PBE predicts that Fe5MnAs3 [No. 38] has a cell volume V (18 atoms) of 228.6 Å³.